Calculated properties

zinc-blende SiGe (F-43m), C on Si's site next to a vacancy of Ge, an ordered alloy by HSE06 hybrid DFT (remark: C_Si–v_Ge(-1) can rearrange into a lower defect) → defect magnetic moment μ in the q = -1 state 1 μ_B
NaTmF4 (P3), temperature: 300 by r2SCAN meta-GGA → lattice thermal conductivity along the most conductive direction at 300 K (BTE, r2SCAN) 2.72 W/(m·K), isotopically pure average lattice thermal conductivity at 300 K (r2SCAN, BTE) 2.40 W/(m·K), proportion of heat-carrying phonon scattering due to four-phonon interactions in an r2SCAN BTE calculation at 300 K 7.0 %, phonon mean free path at 50% cumulative lattice thermal conductivity at 300 K (BTE, r2SCAN) 17.7 nm, a-axis lattice thermal conductivity at 300 K (r2SCAN, phonon BTE) 2.24 W/(m·K), κL along b at 300 K (r2SCAN, phonon BTE) 2.24 W/(m·K)
rock-salt YS (Fm-3m) by r2SCAN meta-GGA → SC transition temperature (mu star = 0.10) 5.9 K, SC transition temperature (mu star = 0.16) 3.2 K
magnesium nickel oxide Mg4NiO5 (C2/m, no. 12) by r²SCAN+U → volume magnetization μ0M 0.25 T